r2SCAN+U gives Fe2P2O7 in P-1 a largest atomic magnetic moment of 3.42 μ_B, a magnetisation μ0M of 0.00 T and an energy advantage of parallel spin alignment over the best alternative arrangement of -3 meV per magnetic atom.

r2SCAN+rVV10 gives the Nb(110) [Im-3m]/InGa3N4(010) [Cm] [wurtzite (11-20)] interface (remark: this method failed a lab check: work of separation) a work of separation (WoS) of 3.61 J m⁻².

r2SCAN with HSE06 band edges predicts that C on O's site in Sr2GeO4 in Pna21 (site 4a at 0.14 0.33 0.61) has a zero-phonon energy for electron capture at a centre of charge +4 of 3.17 eV, a reorganization energy for electron capture by the q = +4 defect of 1.51 eV, an avg. phonon energy (e⁻ capture at q = +4) of 105 meV, a classical barrier for electron capture by multiphonon emission at a center of charge +4 of 0.46 eV, an emission peak energy for radiative electron capture in charge state +4 of 1.67 eV and a photoluminescence linewidth at room temperature for recombination of a conduction-band electron with the defect in charge state +4 of 0.95 eV.

r2SCAN gives Li2TaSbO6 in R3 a nearest-neighbour Ta–O distance of 1.95 Å, a nearest-neighbour Sb–O distance of 1.96 Å and a nearest-neighbour Li–O distance of 1.98 Å.

r2SCAN+rVV10 gives ScAlSe3 in Pnma (T = 300 K) a median vg of heat-carrying phonons along the κ_max direction of 1.8 km/s and a median relaxation time of heat-carrying phonons along the highest-κ direction of 21 ps.

r2SCAN+rVV10 predicts that Au(001) on YPO4(100) (zircon structure) has an interlayer distance at the interface of 2.19 Å.

r2SCAN+rVV10 predicts that SrLa5As6 in C2/m has a wavelength of the reflectance dip of 420 nm and a R_min at the reflectivity dip of 27 %.

r2SCAN+rVV10 predicts that C15H19ClN2OS in P-1 has a N 2p electron count per atom (filled states) of 3.4, a N 2p-band center vs. VBM (occupied states) of -5.65 eV, a S 3p electron count per atom (filled states) of 4.4, a S 3p-band center vs. VBM (occupied states) of -1.15 eV, a Cl 3p electron count per atom (filled states) of 5.1 and a Cl 3p-band center vs. VBM (occupied states) of -3.62 eV.